Calculated properties

compound; symmetry; functional; result
Pd₅Se; C2/m, No. 12; PBEsol+DMFT; electronic heat capacity coefficient γ 12.876 mJ/(mol K²)
GaCuPd; C2/m, No. 12; r2SCAN meta-GGA; "energy above hull 87 meV/atom; cohesive energy 3.96 eV/atom; states at Fermi level 0.32 per eV per atom; unenhanced Sommerfeld coefficient 2.25 mJ/(mol K²); density 9.75 g/cm³"